Simulation summary

Ca₂SeF₂ (I4/mmm, tetragonal) / PET-MAD-S 1.6+D3(BJ) (machine-learned potential) / lowest optical-branch frequency at the BZ center (negative for an imaginary mode) 102.8 cm⁻¹ / average lattice thermal conductivity at 300 K 7.116 W/(m·K) / κ_L (⊥ c, 300 K) 8.370 W/(m·K) / c-axis component of the lattice thermal conductivity tensor at 300 K 4.608 W/(m·K) / isotopically pure lattice thermal conductivity κ_pure at 300 K, averaged over x, y and z 7.264 W/(m·K)
BiZr₄N₂S (P6̄m2, hexagonal) / r²SCAN / worst-axis ρ_0λ 25.6 ×10⁻¹⁶ Ω m²
Ti₅Fe (Cmmm, orthorhombic) / EV93 / theoretical bandgap energy 0.00 eV
YAuIn (P6̄2m, hexagonal) / PET-MAD-S 1.6 (machine-learned potential) / lowest optical-branch frequency at the BZ center (negative for an imaginary mode) 58.83 cm⁻¹
Zr₂NiRhCu₂In₂ (P4̄m2, tetragonal) / r²SCAN / dip position in the reflection spectrum 540 nm / reflectivity at the dip 43 %
SrSbNO₂ (Ima2, orthorhombic) / PBEsol (remark: without LO-TO splitting) / highest Γ-point phonon frequency 843 cm⁻¹
Ti₂Co₂RhIrSi₂ (P4̄m2, tetragonal) / r²SCAN / ε_2^inter(3 eV) 25 / ε_2^inter(5 eV) 15
KTbS2 (R-3m), Mg on Tb's site, in the growth that favours it most / r²SCAN+rVV10 with HSE06 band edges / E_form at the VBM (q = +1) 0.86 eV / E_form at the VBM (q = 0) 1.21 eV / E_form at the VBM (q = -1) 1.84 eV
MnAg₃ (Pm3̄m, cubic), at the lattice parameters of MnPt₃ / PBEsol / elastic modulus C12 186.2 GPa / elastic modulus C44 92.40 GPa / highest spin magnetic moment among all atomic sites 3.874 Bohr magnetons / VRH Poisson's ratio 0.378
Mg₄CuZn(1 0 0) surface (I422, tetragonal), film 6.5 angstroms in thickness / optB88-vdW (remark: doubtful: it includes the strain energy of another functional's geometry) / specific surface energy 0.93 J/m2
BeGeAsP (I2₁2₁2₁, orthorhombic) / r²SCAN / electric field gradient (EFG) V_zz at beryllium nuclei 0.086 ×10²¹ V/m² / η_Q(Be) 0.62 / Be NQCC (absolute value) 0.110 MHz / position of the highest-frequency peak in the beryllium NQR spectrum 0.059 MHz / electric field gradient (EFG) V_zz at germanium nuclei -0.71 ×10²¹ V/m² / η_Q(Ge) 0.02
Ca2Cu4AgGa3 (P-4m2) / r²SCAN / minimum Cu–Ga interatomic distance 2.40 Å / minimum Cu–Ag interatomic distance 2.55 Å / minimum Ca–Cu interatomic distance 3.17 Å
C₁₀H₁₅NO₃ (P2₁, monoclinic) / r²SCAN+rVV10 / electron density-of-states effective mass 8.3 m_0 / effective density of states in the conduction band at 300 K 6e+20 cm^-3 / energy separation between the two lowest conduction bands 0.05 eV / hole mass 8.7 m_0 / valence-band density-of-states effective mass 8.7 m_0 / hole effective density of states (Nv) at 300 K 6.5e+20 cm^-3
Sc2CuSn6 (Cmmm) / r²SCAN / electronic DOS at the Fermi energy 0.32 per eV per atom
YMn5Al7 (Cm) / r²SCAN (remark: metallic, and in good metals electrons carry most of the heat) / bulk-to-shear modulus ratio 1.25 / compressional wave velocity 6.34 km/s / transverse sound velocity 3.94 km/s / Debye-averaged speed of sound 4.35 km/s / θ_D 518 K / glass limit of κ_lat 1.3 W/(m·K)
Co₂MnIn (Fm3̄m, cubic) / PBEsol / lowest optical-branch frequency at the BZ center (negative for an imaginary mode) 202.5 cm⁻¹